According to HISS, MgMn2Pt9 (P4/mmm) (remark: doubtful) has a unit cell volume of 180.3 Å³ and a number of formula units Z of 1.

According to HSE06, TaRh2In (Fm-3m) has a unit cell volume of 256.4 Å³ and a number of atoms in the cell of 16.

At the SevenNet-0 (machine-learned potential) level, Ta2O4S (C2/m) shows a cell volume V of 298.1 Å³ and a number of atoms in the cell of 14.

According to PET-MAD-S 1.6 (machine-learned potential), Si4C3Ge (Pmm2) has a cell volume (8 atoms) of 98.75 Å³.